First-principles data

Task: estimate the r²SCAN result for orthorhombic Au<sub>2</sub>CdSiS<sub>2</sub>Se<sub>2</sub> (space group #42).
Answer: V/N 24 Å^3/atom

Q: What does r²SCAN give for monoclinic V<sub>4</sub>W<sub>5</sub>Mo (space group #12)?
A: The maximum ρλ over the transport axes is 9.89 ×10⁻¹⁶ Ω m².

Task: estimate the r²SCAN result for tetragonal Co<sub>8</sub>Li<sub>3</sub>ZnGe<sub>4</sub> (space group #139).
Answer: formation enthalpy 0.1 eV per atom

Q: What does a learned potential, harmonic, on a structure that the potential relaxed and DFT didn't give for rhombohedral Ru<sub>2</sub>Be<sub>17</sub> (space group #166)?
A: The frequency of the softest zone-centre optic mode with a machine-learning interatomic potential (negative when imaginary) is 128 cm-1, the maximum phonon frequency at Γ from a machine-learned interatomic potential (no NAC) is 870 cm-1, the lowest cell-doubling zone-boundary phonon frequency (MLIP, imaginary modes shown as negative) is 123 cm-1, the most negative phonon frequency (MLIP, 0 if no imaginary modes) is 0 cm-1, the highest phonon frequency from a machine-learned interatomic potential is 884 cm-1 and the average phonon frequency from a machine-learning interatomic potential is 492 cm-1.

Task: estimate the r²SCAN+rVV10 result for tetragonal MgSc<sub>2</sub>Zr (space group #123).
Answer: calculated energy gap 0.0 eV

Task: estimate the r²SCAN+rVV10 result for R-3c LaAlO3(01-12) on I41/a CaZnF4(001).
Answer: minimum atom–atom distance between film and substrate 1.83 Å

Q: What does r²SCAN give for hexagonal La<sub>5</sub>Pb<sub>3</sub>Se (space group #193)?
A: The V/N is 33 Å^3/atom.

Q: What does GGA-PBEsol give for monoclinic CuNiO<sub>2</sub> (space group #12) (120° spin spiral)?
A: The total magnetic moment per atom is 0.0 μ_B/atom.

Q: What does r²SCAN give for tetragonal MgZn<sub>3</sub>S<sub>4</sub> (110) (space group #121) (top layer MgZnS<sub>2</sub>, then Zn<sub>2</sub>S<sub>2</sub>, from the bulk band edges)?
A: The surface electron affinity χ is 3.2 eV.

Q: What does r²SCAN give for tetragonal Rh<sub>5</sub>PtGa<sub>4</sub> (space group #123)?
A: The imaginary part of the interband dielectric function at 0.5 eV is 74, the imaginary part of the interband dielectric function at 0.75 eV is 48, the imaginary part of the interband dielectric function at 1 eV is 31, the imaginary part of the interband dielectric function at 1.25 eV is 29, the imaginary part of the interband dielectric function at 1.5 eV is 22 and the imaginary part of the interband dielectric function at 2 eV is 20.

Q: What does rVV10 give for a two-dimensional (2D) nanosheet of monoclinic ZrSe<sub>2</sub>I<sub>2</sub> (space group #12) (1 ML)?
A: The cleavage energy is 0.3 J/m2.

Q: What does HSE give for Hf7ZrSi2C4 (space group Cm)?
A: The V/N is 16 Å^3/atom.

Q: What does GGA-PBEsol give for rhombohedral KNa<sub>2</sub>Au<sub>3</sub>SbP (space group #160) ((0001) plane strained biaxially by +1.6%)?
A: The frequency of the lowest Γ-point optical mode (negative values denote imaginary frequencies) is 38.02 cm-1.

Q: What does r²SCAN+D4 give for rhombohedral boron monoselenide (BSe) (space group #160)?
A: The ρ<sub>calc</sub> is 4.56 g/cc and the energy relative to the most stable decomposition products is 30 meV/atom.

Task: estimate the r²SCAN+rVV10 result for monoclinic Ba<sub>2</sub>PtIn (space group #8).
Answer: partial DOS of Ba 5d states at E<sub>F</sub> per eV and Ba atom 0.81, partial DOS of Pt 5d states at E<sub>F</sub> per eV and Pt atom 0.28, partial DOS of In 5s states at E<sub>F</sub> per eV and In atom 0.063 and partial DOS of In 5p states at E<sub>F</sub> per eV and In atom 0.93

Task: estimate the r²SCAN+rVV10 and r²SCAN result for tetragonal In<sub>2</sub>Te<sub>2</sub>Se (space group #109).
Answer: ν of the strongest IR band 223 cm-1, integrated IR intensity (strongest peak) 197 km/mol, sum of IR intensities 644 km/mol and highest infrared-active longitudinal optical mode frequency 234 cm-1

Q: What does r²SCAN+U give for Sr10Cu5WMo4O30 (space group C2/m)?
A: The total magnetic moment per atom is 0.0 μ_B/atom.

Task: estimate the r²SCAN result for tetragonal LuPt<sub>2</sub>Si<sub>2</sub> (space group #129).
Answer: 1D u<sub>rms</sub>(Lu) at 298 K 0.084 Å, 1D u<sub>rms</sub>(Pt) at 298 K 0.080 Å and 1D u<sub>rms</sub>(Si) at 298 K 0.079 Å

Task: estimate the r²SCAN+SOC result for hole-type charge carriers in orthorhombic MgHg<sub>2</sub>Se<sub>2</sub>S (space group #36) (remark: The undoped crystal's own electrons and holes change the coefficient by 10 μV/K or more up to 10¹⁸ per cm³ at 900 K, and the second set's often at heavier doping and lower temperature too. Those values hang on the gap, and on giving electrons and holes the same relaxation time. r2SCAN usually makes a gap too narrow. HSE06 gives these bands a gap of 1.21 eV).
Answer: (PF/τ)_max (300 K) 6.1 ×10¹⁰ W/(m K² s), (PF/τ)_max (600 K) 20 ×10¹⁰ W/(m K² s) and (PF/τ)_max (900 K) 36 ×10¹⁰ W/(m K² s)

Q: What does r²SCAN+SOC give for tetragonal MgZrPt<sub>2</sub>Sb<sub>2</sub> (space group #122) (remark: The undoped crystal's own electrons and holes change the coefficient by 10 μV/K or more up to 10¹⁹ per cm³ at 600 K and up to 10¹⁹ at 900 K, and the second set's often at heavier doping and lower temperature too. Those values hang on the gap, and on giving electrons and holes the same relaxation time. HSE06 gives these bands a gap of 0.46 eV)?
A: The intrinsic a-axis thermopower at room temperature is -172 μV/K, the intrinsic a-axis thermopower at 600 K is -16 μV/K, the intrinsic a-axis thermopower at 900 K is 43 μV/K, the Seebeck tensor component S<sub>cc</sub> at room temperature without doping is -36 μV/K, the Seebeck tensor component S<sub>cc</sub> at 600 K without doping is -17 μV/K and the Seebeck tensor component S<sub>cc</sub> at 900 K without doping is 52 μV/K.

Task: estimate the r²SCAN+rVV10 result for ScCrTaO7 (space group P1).
Answer: ρ<sub>calc</sub> 5.08 g/cc, energy relative to the most stable decomposition products 24 meV/atom and E<sub>coh</sub> per atom 6.40 eV per atom

Task: estimate the r²SCAN result for orthorhombic Ba<sub>2</sub>CuSn<sub>3</sub> (space group #69).
Answer: imaginary part of the interband dielectric function at 3 eV 12 and imaginary part of the interband dielectric function at 5 eV 6.2

Task: estimate the r²SCAN result for orthorhombic BaY<sub>2</sub>ZnO<sub>5</sub> (space group #62).
Answer: ν of the strongest IR band 305 cm-1, integrated IR intensity (strongest peak) 1407 km/mol, sum of IR intensities 6948 km/mol and highest infrared-active longitudinal optical mode frequency 603 cm-1

Task: estimate the r²SCAN result for Ca8H2As4O (space group I4/mmm).
Answer: effective mass of electrons 0.91 m_0